With DFT (r2SCAN), we obtain for cubic Hf1 N4 Zr3 (space group Pm-3m, no. 221) a cell volume V of 95.38 Å³ and a number of formula units Z of 1.
With PET-OMat-S+D3(BJ) (machine-learned potential), we obtain for orthorhombic As1 Ga1 In3 Sb3 (space group Aem2, no. 39) a unit cell volume of 1015 Å³, a number of atoms in the cell of 32 and a volume per atom of 31.71 Å³.
Calculations on trigonal Al1 O6 Ta1 Ti1 (space group P-31c, no. 163) with DFT (r2SCAN) yield a conventional cell volume (Z = 2) of 180.7 Å³ and a volume per atom of 10.04 Å³.
Calculations on ScAu2In2 (space group Pmmn) with DFT (r2SCAN) yield a volume of the unit cell of 216.8 Å³, a number of formula units Z of 2 and a volume per atom of 21.68 Å³.
Calculations on hexagonal trisilver phosphide (Ag3P) (space group P63/mmc, no. 194) with DFT (PBE) yield a cell volume V of 144.1 Å³ and a number of formula units Z of 2.
Calculations on hexagonal C2 Mo1 V1 (space group P63/mmc, no. 194) with DFT (r2SCAN) yield a unit cell volume of 78.71 Å³, a number of formula units Z of 2 and a volume per atom of 9.839 Å³.
Calculations on trigonal Cu7 Rh2 (space group P-31m, no. 162) with SevenNet-l3i5 (machine-learned potential) yield a unit-cell volume of 113.4 Å³ and a number of formula units Z of 1.
With PET-OMAD-S+D3(BJ) (machine-learned potential), we obtain for WMoS2Se2 (space group Pm) a unit cell volume of 211.9 Å³ and a number of formula units Z of 2.
Calculations on Nb2GaP (space group R-3m) with HSE12 yield a unit-cell volume (hexagonal axes, 12 atoms) of 201.6 Å³.
Calculations on monoclinic Ca1 O6 Sr5 (space group C2/m, no. 12) with hybrid DFT (HSE06) yield a unit-cell volume (Z = 2) of 397.4 Å³.
With rVV10, we obtain for monoclinic I1 P1 Y1 (space group P21/c, no. 14) a unit cell volume (12 atoms) of 375.5 Å³ and a volume per atom of 31.29 Å³.
With r2SCAN+rVV10, we obtain for cubic Bi1 Pb31 Se32 (space group Pm-3m, no. 221) a unit cell volume (Z = 1) of 1856 Å³ and a volume per atom of 29.00 Å³.
Calculations on rhombohedral Bi2 Ca1 Cu2 Na2 (space group R-3m, no. 166) with PET-MAD-S 1.6 (machine-learned potential) yield a unit cell volume (hexagonal axes) of 521.9 Å³, a number of atoms in the cell of 21 and a volume per atom of 24.85 Å³.
With CHGNet 0.3.0 (machine-learned potential), we obtain for Zn2STe (space group I-42d) a cell volume (16 atoms) of 401.2 Å³ and a volume per atom of 25.07 Å³.
With DFT-LDA, we obtain for GaInAsSb (space group Pmm2) a conventional cell volume of 111.5 Å³ and a number of formula units Z of 1.
Calculations on tetragonal Cr1 Ta8 (space group I4/mmm, no. 139) with BEEF-vdW yield a cell volume of 317.7 Å³ and a number of atoms in the cell of 18.
With SevenNet-0 (machine-learned potential), we obtain for YVCoAg (space group Amm2) a volume of the unit cell of 151.3 Å³, a number of atoms in the cell of 8 and a volume per atom of 18.92 Å³.
Calculations on ZnHfS3 (space group R-3c) with PBEsol+U yield a cell volume (hexagonal axes, Z = 6) of 603.8 Å³.
Calculations on monoclinic Al6 Ga1 In1 Sb8 (space group Cm, no. 8) with DFT (PBEsol) yield a unit cell volume (32 atoms) of 954.8 Å³ and a volume per atom of 29.84 Å³.
Calculations on trigonal B4 In2 P3 Sb3 (space group P3m1, no. 156) with PET-OMAD-S (machine-learned potential) yield a unit cell volume (12 atoms) of 220.1 Å³.
Calculations on trigonal Al1 As3 Ga1 In1 (space group P3m1, no. 156) with SevenNet-0 (machine-learned potential) yield a unit cell volume (Z = 1) of 153.4 Å³.
Calculations on rhombohedral Po2 Ra1 Tl2 (space group R-3m, no. 166) with r2SCAN+rVV10 yield a unit cell volume (hexagonal axes, Z = 3) of 619.1 Å³ and a volume per atom of 41.27 Å³.
Calculations on monoclinic Cr1 Fr1 P2 S7 (space group C2, no. 5) with r2SCAN+rVV10 yield a volume of the unit cell of 558.6 Å³ and a number of atoms in the cell of 22.
Calculations on rhombohedral B1 Nb1 Si2 (space group R3m, no. 160) with DFT (PBE) yield a unit-cell volume (hexagonal axes, 12 atoms) of 167.3 Å³ and a volume per atom of 13.94 Å³.
Calculations on fcc platinum with DFT-LDA yield a unit-cell volume of 58.83 Å³, a number of atoms in the cell of 4 and a volume per atom of 14.71 Å³.
With hybrid DFT (HSE06), we obtain for PtNi2Ga3 (space group P4/mmm) a unit cell volume (6 atoms) of 77.60 Å³ and a volume per atom of 12.93 Å³.
Calculations on orthorhombic Fr8 Sn1 Te8 Zr1 (space group Amm2, no. 38) with PET-MAD-S 1.6 (machine-learned potential) yield a unit cell volume (Z = 2) of 1889 Å³.
With DFT (r2SCAN), we obtain for tetragonal Mn3 Nb2 Zr1 (space group I4/mmm, no. 139) a cell volume of 353.8 Å³, a number of atoms in the cell of 24 and a volume per atom of 14.74 Å³.
With PET-OMat-S (machine-learned potential), we obtain for monoclinic tungsten carbide (WC) (space group P21/m, no. 11) a conventional cell volume of 46.63 Å³, a number of atoms in the cell of 4 and a volume per atom of 11.66 Å³.
Calculations on rhombohedral Cs1 F6 In2 Rb1 (space group R3, no. 146) with DFT (r2SCAN) yield a volume of the unit cell (hexagonal axes) of 603.3 Å³ and a number of atoms in the cell of 30.
Calculations on rhombohedral Hf3 N2 (space group R3m, no. 160) with DFT (PBE) yield a volume of the unit cell (hexagonal axes, 15 atoms) of 209.8 Å³ and a volume per atom of 13.99 Å³.
With PET-OMat-S (machine-learned potential), we obtain for tetragonal Ba1 Ir1 Pt1 Si2 (space group I-4m2, no. 119) a unit cell volume of 212.6 Å³ and a number of formula units Z of 2.